Computed values

NaCa2SbO (No. 123) / HSE06 / unit cell volume (Z = 1) 106.6 Å³
Y3Ga3Zn2N2 (No. 166) / PET-OMat-S (machine-learned potential) / unit cell volume (hexagonal axes) 1179 Å³ / number of formula units Z 6 / volume per atom 19.64 Å³
PrMg2Rh2Zn2 (No. 136) / r2SCAN / conventional cell volume 249.8 Å³ / number of formula units Z 2 / volume per atom 17.84 Å³
Lu2CI2 (No. 166) / optB86b-vdW / unit-cell volume (hexagonal axes, 15 atoms) 376.6 Å³
ZrCuSiAs (No. 129) / r2SCAN / cell volume V 129.4 Å³ / number of formula units Z 2 / volume per atom 16.17 Å³
Co4FeSbO8 (No. 12) / PBE+U / unit cell volume 320.9 Å³ / number of atoms in the cell 28
NaSbO2(OH)2 (No. 14) / r2SCAN+rVV10 / unit cell volume (16 atoms) 159.5 Å³ / volume per atom 9.970 Å³
La6ScIn5 (No. 10) / r2SCAN / unit cell volume 366.7 Å³ / number of atoms in the cell 12
ScGaAl2O6 (No. 146) / PBE / cell volume V (hexagonal axes, 30 atoms) 296.1 Å³
Hf2TiNi4Ge4 (Immm) / SG4 / unit cell volume (Z = 2) 312.4 Å³ / volume per atom 14.20 Å³
Tb5FeSb9 (No. 85) / PBE / volume of the conventional unit cell 814.2 Å³ / number of formula units Z 2
ordered ZnGa0.5In1.5O4 (No. 166) / MACE-MPA-0 (machine-learned potential) / volume of the unit cell (hexagonal axes, 42 atoms) 530.0 Å³